Computed values

r2SCAN run on NiFe3Si(210) slab in P213 finished: surface energy = 2.35 J m-2
mBEEF run on ScZnIn2 in Cmcm, (001) surface, 12.4 Å film (remark: doubtful: it includes the strain energy of another functional's geometry) finished: surface energy = 0.84 J m-2